1. Y4InSeS2 in I-4m2: HSE unit cell volume (16 atoms) 383.9 Å³
2. GaAlP2 in I-42d: GGA-PBEsol unit cell volume 324.8 Å³, number of formula units Z 4
3. beta-Cr2N: GGA-PBEsol unit cell volume 84.50 Å³, number of formula units Z 3, volume per atom 9.389 Å³
4. Ni2GaSn2 in P-3m1: r²SCAN unit cell volume (Z = 1) 83.80 Å³
5. SrCa2Sn4 in Immm: MACE-MPA-0 (machine-learned potential) unit cell volume 443.3 Å³, number of formula units Z 2
6. NaCaP in F-43m: r2SCAN+rVV10 unit cell volume 305.8 Å³, number of formula units Z 4
7. CuUO3Cl in Imma: r2SCAN+rVV10 unit cell volume (24 atoms) 426.0 Å³
8. PbLu2Se4 in Cmcm: HSE06+D3 unit cell volume (28 atoms) 717.1 Å³
9. Ga2AlN3 in Imm2: HSE unit cell volume (12 atoms) 132.5 Å³
10. MgFe2TaO6 in R3: CHGNet 0.3.0 (machine-learned potential) (remark: not the ground state) unit cell volume (hexagonal axes, Z = 3) 335.9 Å³, volume per atom 11.20 Å³
11. Ta4TiVN6 in P-6: rMS-RPBEl unit cell volume (Z = 1) 131.1 Å³, volume per atom 10.92 Å³
12. YZrIrO6 in Pca2_1: r²SCAN unit cell volume 442.1 Å³, number of atoms in the cell 36
13. AlF3·H2O in Cm: r2SCAN+rVV10 unit cell volume 273.0 Å³, number of formula units Z 4
14. LiBeSb in F-43m: r2SCAN+rVV10 unit cell volume (12 atoms) 201.7 Å³
15. NiAuPd3In in P-6m2: GGA-PBEsol unit cell volume (Z = 1) 91.61 Å³, volume per atom 15.27 Å³
16. K2NaLiZn2Te4 in C222: GGA-PBEsol unit cell volume 579.5 Å³, number of formula units Z 2
17. Sn2PbGe3Te6 in P1: r²SCAN unit cell volume 375.1 Å³, number of formula units Z 1
18. Li2CdSiS2Te2 in C2: r²SCAN unit cell volume (Z = 2) 401.5 Å³, volume per atom 25.10 Å³
19. LuCuBiI in P3m1: PET-OMat-S+D3(BJ) (machine-learned potential) unit cell volume (4 atoms) 117.0 Å³
20. Hf2PtSe3STe2 in Cm: rVV10 unit cell volume 467.1 Å³, number of atoms in the cell 18, volume per atom 25.95 Å³
21. Sb4SeS2 in R-3m: rVV10 unit cell volume (hexagonal axes, Z = 3) 588.9 Å³, volume per atom 28.04 Å³
22. Au8Cd3 in C2/m: r²SCAN unit cell volume 398.0 Å³, number of atoms in the cell 22, volume per atom 18.09 Å³
23. SrNbNO2 in I4cm: r2SCAN+rVV10 unit cell volume 265.0 Å³, number of atoms in the cell 20
24. Al2Pt3Cu2 in R3m: GGA-PBEsol unit cell volume (hexagonal axes, Z = 3) 291.6 Å³
25. Cs2KPdCl5F in Cm: GGA-PBEsol unit cell volume (Z = 2) 560.6 Å³
26. Sn2O in P-3m1: CHGNet 0.3.0 (machine-learned potential) unit cell volume (3 atoms) 63.57 Å³, volume per atom 21.19 Å³
27. KTi6Ru6Al2Bi2 in Amm2: r²SCAN unit cell volume (34 atoms) 656.2 Å³, volume per atom 19.30 Å³
28. VWRhAu in Pmmm: r²SCAN unit cell volume (4 atoms) 58.92 Å³
29. BiS2 in C2/m: PBE+D3(BJ) unit cell volume (Z = 8) 557.1 Å³
30. hexagonal-diamond Ge in P6_3/mmc: GGA-PBE unit cell volume 95.80 Å³, number of atoms in the cell 4
31. PdCu6 in P4/mmm: SevenNet-l3i5 (machine-learned potential) unit cell volume (7 atoms) 93.92 Å³
32. SnGe2Se3 in P4/mmm: LDA unit cell volume 280.1 Å³, number of atoms in the cell 12